{"compound": "Au6 Ba2 Cu1 Ge1", "space_group": "R-3m, no. 166", "method": "r2SCAN", "wavelength (dip in reflectance) [nm]": 570, "reflectance (dip in reflectance) [%]": 46}
{"compound": "Ba1 Ge2 Ir1 Ru1", "space_group": "I-4m2, no. 119", "method": "r2SCAN", "wavelength (dip in reflectance) [nm]": 440, "reflectance (dip in reflectance) [%]": 39}
{"compound": "Y6Ru5Cu", "space_group": "Cmmm", "method": "r2SCAN", "wavelength (dip in reflectance) [nm]": 420, "reflectance (dip in reflectance) [%]": 38}
{"compound": "Fe5 Ir1 Pt2", "space_group": "I4/mmm, no. 139", "method": "r2SCAN", "wavelength (dip in reflectance) [nm]": 440, "reflectance (dip in reflectance) [%]": 52}